Calculated properties

- C13H14BrNO (No. 4): r2SCAN+rVV10 energy above hull 210 meV/atom, cohesive energy 4.84 eV/atom, density 1.60 g/cm³